DFT results

Ag2BeGeSe4 (I-4, No. 82) | r²SCAN | electronic permittivity by r2SCAN: 8.06
NaBeAs (P4/nmm) | r²SCAN | electronic permittivity by r2SCAN: 7.30
BaScAlTe4 (I-4, No. 82) | r²SCAN | electronic permittivity by r2SCAN: 6.73
wurtzite-derived zinc silicon nitride | r²SCAN | electronic permittivity by r2SCAN: 4.79
BaAgScSe3 (Cmcm) | r²SCAN | electronic permittivity by r2SCAN: 7.46
ordered Ga0.5Al0.5Sb (Pmn2_1, No. 31) | r²SCAN | electronic permittivity by r2SCAN: 12.22
TiNBr (titanium nitride bromide) (P4/nmm, No. 129) | r²SCAN | electronic permittivity by r2SCAN: 6.34